DFT results

Formula & Space group & System & Theory & Remark & Substitution energy [eV] \\
\hline
NiCu$_{2}$Al$_{2}$ & R$\bar{3}$m & Co$_{\mathrm{Ni}}$, 1 out of 7 & PET-OMat-S (machine-learned potential) & - & 0.43 \\
wolframite-type indium vanadate & - & Ti$_{\mathrm{In}}$, 1 out of 4 & PBEsol & - & -3.94 \\
CuSiO$_{3}$ (copper metasilicate) & Pmma & Cl$_{\mathrm{O}}$ (2-fold site), 1 out of 18 & r2SCAN+D3(BJ) & not the ground state & 3.96 \\
Ni$_{7}$Sn & Fm$\bar{3}$m & Co$_{\mathrm{Ni}}$ (next to 12 Ni), 1 out of 28 & r2SCAN & doubtful & -0.07 \\
La3HfBi5 & P63/mcm & Y substituting for La, 1 in 12 & PET-OMAD-S (machine-learned potential) & - & 0.17 \\
Sc4Zr & C2/m & Hf substituting for Sc, 1 in 24 & HSE06 & doubtful: it includes the strain energy of another functional's geometry & 0.03 \\
Hf$_{2}$TiPd$_{4}$As$_{4}$ & P1 & Lu$_{\mathrm{Hf}}$ (15-fold site), 1 out of 6 & PBEsol & - & -0.41 \\
YZnNiGe$_{2}$ & I$\bar{4}$m2 & Hf$_{\mathrm{Y}}$, 1 out of 5 & optB88-vdW & doubtful: it includes the strain energy of another functional's geometry & 1.91 \\
Ti$_{4}$O$_{5}$ & I4/m & Ag$_{\mathrm{Ti}}$, 1 out of 16 & r2SCAN+SOC & doubtful: it includes the strain energy of another functional's geometry & 4.56 \\
CuZnAs & Cmc2$_{1}$ & Si$_{\mathrm{As}}$, 1 out of 8 & r2SCAN & - & 0.39 \\
Nb$_{3}$S$_{4}$ & P6$_{3}$/m & vanadium dopant on a niobium site, 1 out of 12 & r2SCAN & - & 0.47 \\
NaAg$_{2}$BiBr$_{6}$ & R3 & Ca$_{\mathrm{Na}}$, 1 out of 4 & PBEsol & - & -0.49 \\
Ag2V3S6Te & P-62m & Cu substituting for Ag, 1 in 6 & r2SCAN & - & 0.45 \\
HgZn$_{2}$S$_{2}$Se & P3m1 & Mg$_{\mathrm{Hg}}$, 1 out of 4 & PET-OMat-S (machine-learned potential) & - & -2.68 \\
K2TiSnO6 & P4mm & As substituting for Sn, 1 in 4 & HSE06 & doubtful: the cell isn't fully relaxed & -1.72 \\
A15 V3Sb & Pm-3n & Si substituting for Sb, 1 in 8 & rev-vdW-DF2 & doubtful: it includes the strain energy of another functional's geometry & -1.25 \\
K2MgC2O6 & R-3m & Na substituting for Mg, 1 in 4 & PET-OMat-S (machine-learned potential) & - & 2.38 \\
SnPSe3 & P21/c & Si substituting for Sn, 1 in 8 & PBEsol & - & 1.28 \\
β-Ti$_{3}$Au & Pm$\bar{3}$n & Pb$_{\mathrm{Au}}$, 1 out of 8 & HSE06 & doubtful: it includes the strain energy of another functional's geometry & 0.80 \\
Fe$_{2}$Al$_{3}$Si & Fd$\bar{3}$m & Ni$_{\mathrm{Si}}$, 1 out of 4 & HSE06 & - & 1.73 \\
K$_{2}$CaHfSe$_{4}$ & P2/m & Sr$_{\mathrm{K}}$ (site 2 of 2), 1 out of 8 & optB88-vdW & doubtful: it includes the strain energy of another functional's geometry & -1.28 \\
Ba$_{3}$NiO$_{5}$ & I4/mcm & S$_{\mathrm{O}}$ (next to 6 Ba), 1 out of 20 & r2SCAN+rVV10 & doubtful: it includes the strain energy of another functional's geometry & 2.11 \\
VRh$_{3}$ & Pm$\bar{3}$m & Sn$_{\mathrm{Rh}}$, 1 out of 24 & PBEsol & - & 0.12 \\
ζ′-Au$_{5}$Sn & - & Co$_{\mathrm{Sn}}$, 1 out of 4 & LDA & doubtful: it includes the strain energy of another functional's geometry & 1.77 \\
Y3BiO3 & P-1 & P substituting for O (site 3 of 3), 1 in 12 & r2SCAN+rVV10 & - & 4.14 \\
K$_{3}$Au$_{3}$As$_{2}$ & R$\bar{3}$m & Cd$_{\mathrm{Au}}$, 1 out of 12 & PBEsol & - & 0.69 \\
TaWMo2Se8 & Imm2 & Sc substituting for Mo, 1 in 4 & r2SCAN+D3(BJ)-ATM & - & -0.26 \\
SnGe3Se3Te & R3m & Cu substituting for Sn, 1 in 4 & r2SCAN & doubtful & 0.40 \\
Zr$_{2}$PdNiCu$_{2}$In$_{2}$ & P$\bar{4}$m2 & Co$_{\mathrm{Cu}}$ (site 2 of 2), 1 out of 8 & PBEsol & - & 0.25 \\
Ag$_{2}$W$_{2}$O$_{7}$ (silver ditungstate) & P$\bar{1}$ & vanadium dopant on a tungsten site (5-fold site), 1 out of 8 & HSE06 & - & 1.48 \\
Pd2AsTe & P21/c & Ge substituting for As, 1 in 8 & BEEF-vdW & doubtful: it includes the strain energy of another functional's geometry & -0.25 \\
LaGa3 & C2/m & Zn substituting for Ga (site 3 of 3), 1 in 24 & HSE06 & doubtful: it includes the strain energy of another functional's geometry & 0.03 \\